Computed values

| formula | functional | result |
|---|---|---|
| 1L-W0.25Mo0.75S2/1L-MoS2 | HSE06 with r2SCAN's spin-orbit shift | calculated lower sheet's gap 2.074 eV; calculated upper sheet's gap 2.064 eV |
| CH on MoSi2N4 | HSE06 with r2SCAN's spin-orbit shift | calculated lower sheet's gap 2.40 eV; calculated upper sheet's gap 4.32 eV |
| 1L-MoTe2/1L-MoTeSe | HSE06 with r2SCAN's spin-orbit shift | calculated lower sheet's gap 1.59 eV; calculated upper sheet's gap 1.37 eV |
| ScOBr on Bi2Se3 | HSE06 with r2SCAN's spin-orbit shift | calculated lower sheet's gap 0.915 eV; calculated upper sheet's gap 4.83 eV |
| 1L-ZrNBr/1L-GeH | HSE06 with r2SCAN's spin-orbit shift | calculated lower sheet's gap 1.95 eV; calculated upper sheet's gap 2.58 eV |
| 1L-GeI2/1L-PtSTe | HSE06 with r2SCAN's spin-orbit shift | calculated lower sheet's gap 1.23 eV; calculated upper sheet's gap 2.66 eV |
| 1L-BiBrTe/1L-MoSi2N4 | HSE06 with r2SCAN's spin-orbit shift | calculated lower sheet's gap 2.40 eV |
| 1L-W0.5Mo0.5Se2/1L-GaS | HSE06 with r2SCAN's spin-orbit shift | calculated lower sheet's gap 3.297 eV; calculated upper sheet's gap 1.759 eV |
| 1L-MoSeTe/1L-W0.5Mo0.5S2 | HSE06 with r2SCAN's spin-orbit shift | calculated lower sheet's gap 2.05 eV; calculated upper sheet's gap 1.59 eV |
| CH on BiITe | HSE06 with r2SCAN's spin-orbit shift | calculated lower sheet's gap 1.17 eV; calculated upper sheet's gap 4.32 eV |
| 1L-HfSe2/1L-In2Se3-oct | HSE06 with r2SCAN's spin-orbit shift | calculated lower sheet's gap 1.50 eV; calculated upper sheet's gap 1.13 eV |
| 1L-PtTeSe/1L-PtSeTe | HSE06 with r2SCAN's spin-orbit shift | calculated lower sheet's gap 1.131 eV; calculated upper sheet's gap 1.131 eV |